RhCu2Au in P4/mmm by r²SCAN -> magnetic moment per atom 0.00 Bohr magnetons per atom